Computed values

- GaMgSc2 (space group Fm-3m, #225): r2SCAN occupation n_3d per Sc atom 2.0, occupied Sc 3d band centre relative to EF -1.39 eV, occupation n_4s per Ga atom 1.3, occupied Ga 4s band centre relative to EF -6.60 eV, occupation n_4p per Ga atom 3.1, occupied Ga 4p band centre relative to EF -2.28 eV
- In4SnS7 (space group Pmn21): r2SCAN+rVV10 occupation n_3p per S atom 4.7, band center ε_3p − E_VBM of occupied S states -1.98 eV
- Ti2VMo5 (space group I4/mmm): r2SCAN occupation n_3d per Ti atom 2.9, occupied Ti 3d band centre relative to EF -1.51 eV, occupation n_3d per V atom 3.8, occupied V 3d band centre relative to EF -1.46 eV, occupation n_4d per Mo atom 5.3, occupied Mo 4d band centre relative to EF -2.07 eV
- Zn2SrK2H8 (space group R-3m, #166): r2SCAN occupation n_3p per K atom 6.0, band center ε_3p − E_VBM of occupied K states -12.69 eV, occupation n_3d per Zn atom 10, band center ε_3d − E_VBM of occupied Zn states -5.12 eV, occupation n_1s per H atom 1.6, band center ε_1s − E_VBM of occupied H states -1.67 eV
- ordered ScSe0.5S0.5 (space group R3m, #160): r2SCAN occupation n_3d per Sc atom 2.0, occupied Sc 3d band centre relative to EF -3.30 eV, occupation n_4p per Se atom 4.7, occupied Se 4p band centre relative to EF -4.63 eV, occupation n_3p per S atom 4.7, occupied S 3p band centre relative to EF -5.81 eV
- In2Ni2CoSc5 (space group P4/mbm, #127): r2SCAN occupation n_3d per Sc atom 1.9, occupied Sc 3d band centre relative to EF -1.86 eV, occupation n_3d per Co atom 7.9, occupied Co 3d band centre relative to EF -1.98 eV, occupation n_3d per Ni atom 8.9, occupied Ni 3d band centre relative to EF -2.30 eV
- SnLaSb2 (space group P4/nmm, #129): r2SCAN+rVV10 occupation n_5d per La atom 2.2, occupation n_4f per La atom 0.2, occupied La 4f band centre relative to EF -1.27 eV, occupation n_5s per Sn atom 1.7, occupied Sn 5s band centre relative to EF -6.53 eV, occupation n_5p per Sn atom 2.3
- YAlTe2 (space group Pm): r2SCAN+rVV10 occupation n_4d per Y atom 2.1, band center ε_4d − E_VBM of occupied Y states -3.39 eV, occupation n_3p per Al atom 1.8, occupation n_5s per Te atom 1.7, band center ε_5s − E_VBM of occupied Te states -12.31 eV, occupation n_5p per Te atom 4.4
- Sc5Rh4Pt (space group P4/mmm): r2SCAN occupation n_3d per Sc atom 1.8, occupied Sc 3d band centre relative to EF -2.88 eV, occupation n_4d per Rh atom 8.4, occupied Rh 4d band centre relative to EF -3.01 eV, occupation n_5d per Pt atom 9.0, occupied Pt 5d band centre relative to EF -4.08 eV
- Ga2InPd2La (space group P-3m1, #164): r2SCAN occupation n_5d per La atom 2.0, occupied La 5d band centre relative to EF -2.02 eV, occupation n_4f per La atom 0.1, occupied La 4f band centre relative to EF -1.50 eV, occupation n_4d per Pd atom 9.3, occupied Pd 4d band centre relative to EF -3.35 eV
- BaCd2O3 (space group Pmmn): r2SCAN occupation n_5p per Ba atom 5.9, band center ε_5p − E_VBM of occupied Ba states -11.55 eV, occupation n_4d per Cd atom 9.9, band center ε_4d − E_VBM of occupied Cd states -7.09 eV, occupation n_2p per O atom 5.3, band center ε_2p − E_VBM of occupied O states -1.99 eV
- Pd15Bi4Sb (space group P4/mmm): r2SCAN occupation n_4d per Pd atom 9.3, occupied Pd 4d band centre relative to EF -2.96 eV, occupation n_6s per Bi atom 1.7, occupied Bi 6s band centre relative to EF -11.53 eV, occupation n_6p per Bi atom 3.0, occupied Bi 6p band centre relative to EF -4.67 eV
- Ag4K3F12 (space group Im-3, #204): r2SCAN occupation n_3p per K atom 6.0, occupied K 3p band centre relative to EF -11.77 eV, occupation n_4d per Ag atom 9.2, occupied Ag 4d band centre relative to EF -3.08 eV, occupation n_2p per F atom 5.7, occupied F 2p band centre relative to EF -3.63 eV
- FeTiRuO6 (space group P-31c): r2SCAN+U occupation n_3d per Fe atom 5.6, band center ε_3d − E_VBM of occupied Fe states -6.38 eV, occupation n_3d per Ti atom 1.9, band center ε_3d − E_VBM of occupied Ti states -3.99 eV, occupation n_4d per Ru atom 5.6, band center ε_4d − E_VBM of occupied Ru states -4.42 eV
- La4PdSi3 (space group Pmm2): r2SCAN occupation n_5d per La atom 2.2, occupied La 5d band centre relative to EF -1.84 eV, occupation n_4f per La atom 0.1, occupied La 4f band centre relative to EF -1.55 eV, occupation n_4d per Pd atom 9.2, occupied Pd 4d band centre relative to EF -3.42 eV
- NpLa3Rb3S8 (space group R-3m, #166): r2SCAN+rVV10 occupation n_4p per Rb atom 6.0, band center ε_4p − E_VBM of occupied Rb states -10.51 eV, occupation n_5d per La atom 1.7, occupation n_4f per La atom 0.2, band center ε_4f − E_VBM of occupied La states -1.43 eV, occupation n_6d per Np atom 2.3
- Sn4BiTeSe2 (space group P2/m, #10): r2SCAN+rVV10 occupation n_5p per Sn atom 2.0, occupation n_5s per Te atom 1.8, occupied Te 5s band centre relative to EF -11.47 eV, occupation n_5p per Te atom 4.3, occupied Te 5p band centre relative to EF -2.98 eV, occupation n_4p per Se atom 4.4
- Ra2PoF2 (space group I4/mmm): r2SCAN+rVV10 occupation n_6p per Po atom 5.4, band center ε_6p − E_VBM of occupied Po states -0.98 eV, occupation n_2p per F atom 5.8, band center ε_2p − E_VBM of occupied F states -5.22 eV
- TaMnMg2O6 (space group P21/m, #11): r2SCAN+U occupation n_3d per Mn atom 4.9, band center ε_3d − E_VBM of occupied Mn states -3.80 eV, occupation n_5d per Ta atom 2.4, band center ε_5d − E_VBM of occupied Ta states -5.19 eV, occupation n_2p per O atom 5.1, band center ε_2p − E_VBM of occupied O states -3.54 eV
- C18H11ClN2S (space group P-1): r2SCAN+rVV10 occupation n_3p per S atom 3.9, band center ε_3p − E_VBM of occupied S states -2.58 eV, occupation n_3p per Cl atom 5.1, band center ε_3p − E_VBM of occupied Cl states -3.26 eV
- W2MoMn5B2 (space group P4/mbm): r2SCAN occupation n_2p per B atom 2.8, occupied B 2p band centre relative to EF -4.20 eV
- IrCoAgO6 (space group P-31c, #163): r2SCAN+U occupation n_2p per O atom 4.8, occupied O 2p band centre relative to EF -3.79 eV
- ordered Y3In0.75Al0.25 (space group P4/mmm, #123): r2SCAN occupation n_3p per Al atom 2.5, occupied Al 3p band centre relative to EF -1.60 eV
- SnFe4Zr (space group F-43m, #216): r2SCAN occupation n_5p per Sn atom 3.3, occupied Sn 5p band centre relative to EF -3.47 eV